With r2SCAN meta-GGA, we obtain for intermetallic La4MgGa (Pm, No. 6) an energy above the hull (EAH) of 84 meV atom⁻¹, an atomization energy per atom of 3.59 eV per atom, a Fermi-level density of states of 0.89 per eV per atom, an unenhanced Sommerfeld coefficient γ of 12.54 mJ/(mol K²) and a ρ of 5.93 g/cm3.
With r2SCAN meta-GGA, we obtain for barium iridium oxide (Ba3Ir2O7) (I4/mmm, No. 139) an energy above the hull (EAH) of 55 meV atom⁻¹, an atomization energy per atom of 5.32 eV per atom, a Fermi-level density of states of 0.42 per eV per atom, an unenhanced Sommerfeld coefficient γ of 12.0 mJ/(mol K²), a ρ of 8.72 g/cm3 and an E_form (SOC) of -1.996 eV per atom.
With r2SCAN meta-GGA, we obtain for intermetallic TiIrPtGa (I-4m2, No. 119) an energy above the hull (EAH) of 0.0 meV atom⁻¹, an atomization energy per atom of 5.98 eV per atom, a Fermi-level density of states of 0.11 per eV per atom, an unenhanced Sommerfeld coefficient γ of 1.04 mJ/(mol K²), a ρ of 14.38 g/cm3 and an E_form (SOC) of -0.875 eV per atom.
Calculations on intermetallic HfAg3Zn12 (P4/mmm, No. 123) with r2SCAN meta-GGA yield an energy above the hull (EAH) of 51 meV atom⁻¹, an atomization energy per atom of 2.10 eV per atom, a Fermi-level density of states of 0.23 per eV per atom, an unenhanced Sommerfeld coefficient γ of 8.5 mJ/(mol K²), a ρ of 8.82 g/cm3 and an E_form (SOC) of -0.058 eV per atom.
Calculations on Y8CTe3S3 (R-3m) with r2SCAN+rVV10 yield an energy above the hull (EAH) of 77 meV atom⁻¹, an atomization energy per atom of 5.57 eV per atom, a Fermi-level density of states of 0.48 per eV per atom, an unenhanced Sommerfeld coefficient γ of 16.9 mJ/(mol K²), a ρ of 5.24 g/cm3 and an E_form (SOC) of -1.621 eV per atom.
With r2SCAN+rVV10, we obtain for FrCr5Te8 (C2/m) an energy above the hull (EAH) of 0.0 meV atom⁻¹, a Fermi-level density of states of 0.20 per eV per atom, an unenhanced Sommerfeld coefficient γ of 6.7 mJ/(mol K²), a ρ of 6.44 g/cm3 and an E_form (SOC) of -0.579 eV per atom.
Calculations on intermetallic Sc4Ir2Pd (R-3m, No. 166) with r2SCAN meta-GGA yield an energy above the hull (EAH) of 0.0 meV atom⁻¹, an atomization energy per atom of 5.90 eV per atom, a Fermi-level density of states of 0.51 per eV per atom, an unenhanced Sommerfeld coefficient γ of 8.40 mJ/(mol K²), a ρ of 8.44 g/cm3 and an E_form (SOC) of -0.964 eV per atom.
Calculations on Ba3Co4Ga4 (I-42m) with r2SCAN meta-GGA yield an energy above the hull (EAH) of 229 meV atom⁻¹, an atomization energy per atom of 3.41 eV per atom, a Fermi-level density of states of 0.60 per eV per atom, an unenhanced Sommerfeld coefficient γ of 15.5 mJ/(mol K²) and a ρ of 6.44 g/cm3.
With r2SCAN meta-GGA, we obtain for intermetallic HfTi4Ir (C2/m, No. 12) an energy above the hull (EAH) of 19 meV atom⁻¹, an atomization energy per atom of 5.78 eV per atom, a Fermi-level density of states of 0.81 per eV per atom, an unenhanced Sommerfeld coefficient γ of 11.46 mJ/(mol K²), a ρ of 9.09 g/cm3 and an E_form (SOC) of -0.413 eV per atom.
Calculations on titanium nickel phosphide (Ti3Ni4P4) (Immm, No. 71) with r2SCAN meta-GGA yield an energy above the hull (EAH) of 45 meV atom⁻¹, an atomization energy per atom of 5.18 eV per atom, a Fermi-level density of states of 0.57 per eV per atom, an unenhanced Sommerfeld coefficient γ of 14.7 mJ/(mol K²) and a ρ of 6.14 g/cm3.
Calculations on WMoNi4 (Pmmm) with r2SCAN meta-GGA yield an energy above the hull (EAH) of 19 meV atom⁻¹, an atomization energy per atom of 5.41 eV per atom, a Fermi-level density of states of 0.63 per eV per atom, an unenhanced Sommerfeld coefficient γ of 8.94 mJ/(mol K²), a ρ of 11.8 g/cm3 and an E_form (SOC) of -0.033 eV per atom.
Calculations on barium yttrium bismuth oxide (Ba3YBi2O9) (P-3m1, No. 164) with r2SCAN meta-GGA yield an energy above the hull (EAH) of 31 meV atom⁻¹, an atomization energy per atom of 5.11 eV per atom, a Fermi-level density of states of 0.13 per eV per atom, an unenhanced Sommerfeld coefficient γ of 4.7 mJ/(mol K²), a ρ of 7.25 g/cm3 and an E_form (SOC) of -2.354 eV per atom.
With r2SCAN meta-GGA, we obtain for calcium platinum boride (Ca2Pt6B) (Fm-3m, No. 225) an energy above the hull (EAH) of 22 meV atom⁻¹, an atomization energy per atom of 5.75 eV per atom, a Fermi-level density of states of 0.45 per eV per atom, an unenhanced Sommerfeld coefficient γ of 9.45 mJ/(mol K²), a ρ of 14.62 g/cm3 and an E_form (SOC) of -0.761 eV per atom.
Calculations on intermetallic La7Rh5 (C2/m, No. 12) with r2SCAN meta-GGA yield an energy above the hull (EAH) of 20 meV atom⁻¹, an atomization energy per atom of 5.26 eV per atom, a Fermi-level density of states of 0.62 per eV per atom, an unenhanced Sommerfeld coefficient γ of 17.5 mJ/(mol K²) and a ρ of 7.43 g/cm3.
Calculations on zirconium molybdenum silicide (Zr9Mo4Si) (P63/mmc, No. 194) with r2SCAN meta-GGA yield an energy above the hull (EAH) of 44 meV atom⁻¹, an atomization energy per atom of 5.79 eV per atom, a Fermi-level density of states of 0.75 per eV per atom, an unenhanced Sommerfeld coefficient γ of 24.8 mJ/(mol K²) and a ρ of 7.08 g/cm3.
Calculations on strontium lanthanum telluride (SrLaTe2) (R-3m, No. 166) with r2SCAN+rVV10 yield an energy above the hull (EAH) of 41 meV atom⁻¹, an atomization energy per atom of 4.70 eV per atom, a Fermi-level density of states of 0.49 per eV per atom, an unenhanced Sommerfeld coefficient γ of 4.68 mJ/(mol K²), a ρ of 5.71 g/cm3 and an E_form (SOC) of -1.893 eV per atom.